DFT results

Calculations on Si23.3Y8.1La3.9O64.7 glass with DFT (r2SCAN) (remark: a learned potential made the glass) yield an energy of formation of -3.205 eV per atom.